Calculated properties

crystal, space group, case, method, result
Zr₂Sm₂O₅SeS, "P4/nmm, No. 129", point defect N_O, "the study of a defect (r²SCAN, against HSE06's band edges)", "formation energy of the defect with the Fermi level at mid-gap, under growth conditions that favour it 0.45 eV"
V₄Ba₇KO₁₆TeI, "P1, No. 1", point defect N_O, "the study of a defect (r²SCAN, against HSE06's band edges, with one trapped carrier's self-interaction removed)", "formation energy of the defect with the Fermi level at mid-gap, under growth conditions that favour it 0.80 eV"
RhAlBiYO₆, "P1̄, No. 2", point defect Naᵢ, "the study of a defect (r²SCAN, against HSE06's band edges)", "formation energy of the defect with the Fermi level at mid-gap, under growth conditions that favour it 4.88 eV; E_f(Na_i) at E_F = E_VBM + E_g/2 with μ_Na at its elemental value 2.57 eV"
barium magnesium oxide BaMgO₂, "P3₁21, No. 152", point defect Znᵢ, "the study of a defect (r²SCAN, against HSE06's band edges)", "formation energy of the defect with the Fermi level at mid-gap, under growth conditions that favour it 1.28 eV; interstitial E_f at E_F = E_g/2 (elemental chemical potential) 1.19 eV"
In3GaSb4, P-43m, interstitial Al, "the study of a defect (r²SCAN+rVV10, against HSE06's band edges)", "formation energy of the defect with the Fermi level at mid-gap, under growth conditions that favour it 1.86 eV; interstitial E_f at E_F = E_g/2 (elemental chemical potential) 1.78 eV"
CdBe2Se3, Fdd2, interstitial P, "the study of a defect (r²SCAN, against HSE06's band edges)", "formation energy of the defect with the Fermi level at mid-gap, under growth conditions that favour it 2.96 eV; interstitial E_f at E_F = E_g/2 (elemental chemical potential) 2.96 eV"
Nd2MgSe4, Fd-3m, interstitial H, "the study of a defect (r²SCAN+rVV10, against HSE06's band edges)", "formation energy of the defect with the Fermi level at mid-gap, under growth conditions that favour it 1.13 eV"
ordered InSb₀.₇₅As₀.₂₅, "P4̄3m, No. 215", point defect Ge_Sb, "the study of a defect (r²SCAN+rVV10, against HSE06's band edges)", "formation energy of the defect with the Fermi level at mid-gap, under growth conditions that favour it 0.44 eV"